DFT results

* TiTaN (titanium tantalum nitride) in Cmmm: PET-OMat-S (machine-learned potential) conventional cell volume (Z = 4) 156.0 Å³